compound  space group  case  theory  remark  result
SrLaMg2  Fm-3m  -  DFT-r2SCAN  -  real permittivity ε′ at 633 nm -5.6; ε″(633 nm) 13
PrMoN3  I41  -  DFT-HSE06  4f levels left out  calculated bandgap energy 1.62 eV
ZnInGaTe3S  P1  -  r²SCAN+rVV10  -  elastic stiffness C45 -0.8 GPa; elastic stiffness C46 1.0 GPa; elastic stiffness C56 -0.8 GPa
Ba2PdAuP2  P-6m2  -  r²SCAN+rVV10  -  average Bader volume of Ba 25.6 Å³; average Bader volume of Pd 22.7 Å³; average Bader volume of Au 25.7 Å³; average Bader volume of P 24.3 Å³
BaGa2Se4  Cccm  point defect F_Se, 8l site at (0.24, 0.91, 0), under the defect's most favorable growth conditions  r²SCAN+rVV10 with HSE06 band edges  -  defect formation energy with E_F halfway between the VBM and CBM 1.38 eV
Mg4Ag3Al  P4/mmm  -  DFT-r2SCAN  -  ε_2^inter(0.5 eV) 72; ε_2^inter(0.75 eV) 35; ε_2^inter(1 eV) 26; ε_2^inter(1.25 eV) 39; ε_2^inter(1.5 eV) 38; ε_2^inter(2 eV) 17
KF(100)/Sr2Sn(100) junction  -  -  r²SCAN+rVV10  -  interface separation energy 0.506 J/m²; shortest distance across the interface 2.43 Å; interface dipole Δ -1.37 eV
TiTe3  P21/m  -  vdW-DF3-opt2  -  density ρ 6.70 g cm⁻³; decomposition energy ΔE_d (compound minus competing phases) 23 meV per atom; total density of states (TDOS) at E_F 0.39 per eV per atom
SrMo2O7(001) surface  P21/c  -  DFT-r2SCAN  -  surface ionization potential 7.86 eV
Y3Mg3Rh2Ag  P-62m  -  DFT-r2SCAN  -  principal component of the electric field gradient at the yttrium site 3.97 ×10²¹ V/m²; (V_xx − V_yy)/V_zz at the Y site 0.53; principal component of the electric field gradient at the magnesium site -0.34 ×10²¹ V/m²; (V_xx − V_yy)/V_zz at the Mg site 0.54; magnitude of the Mg quadrupole coupling constant 1.66 MHz; Mg NQR frequency ν_NQR (highest line) 0.473 MHz
Ga3Mo4Se10S  P321  -  DFT-r2SCAN  -  r2SCAN electronic dielectric constant 10.15
Pt2B(10-10)/AlB2(0001) junction  -  -  r²SCAN+rVV10  -  interface separation energy 3.74 J/m²; shortest distance across the interface 2.10 Å; work function difference (film minus the substrate) 1.09 eV
ordered Hf0.5Ti0.5ZrCoSi3  Cm  -  SevenNet-l3i5 (machine-learned potential)  doubtful: it relaxed to a cell whose proportions differ from the given one's by over 8%  enthalpy of formation -0.50 eV per atom
C9H10ClNO5S  P-1  -  r²SCAN+rVV10 shifted to the HSE06 gap  -  n (λ = 589 nm, E at 49° to b) 1.55; refractive index at 589 nm for light polarized at 37° to a 1.89; refractive index n for 589 nm light polarised at 36° to the c axis 1.98
CrV3Sb2(PO4)6  P1  -  DFT-HSE06  -  calculated bandgap energy 3.03 eV
Pb5S2Te3  C2/m  -  DFT-HSE06  -  calculated minimum direct band gap 1.067 eV; hole effective mass (harmonic mean over directions) 0.136 mₑ